Computed values

| formula | space group | theory | remark | result |
|---|---|---|---|---|
| Au7Pd5 | C2/m | r2SCAN meta-GGA | - | energy above competing phases 1 meV/atom; states at Fermi level 0.26 per eV per atom |
| Al2NiTe4 | R-3m | r2SCAN+rVV10 | - | energy above competing phases 57 meV/atom |
| Ruddlesden-Popper Sr3Mo2O7 | I4/mmm | r2SCAN+rVV10 | - | energy above competing phases 0 meV/atom; states at Fermi level 0.34 per eV per atom |
| NiFeHfTi2Mo17S39 | P1 | r2SCAN meta-GGA | - | energy above competing phases 89 meV/atom |
| PaBN | Cmcm | r2SCAN meta-GGA | with spin-orbit coupling | energy above competing phases 41 meV/atom |